Simulation summary

1. tetragonal MgHfZr [#107]: DFT (r2SCAN) cell volume (6 atoms) 138.1 Å³, volume per atom 23.02 Å³
2. monoclinic HfTaC$_2$ [#8]: PET-OMAD-S (machine-learned potential) unit cell volume (Z = 6) 276.1 Å³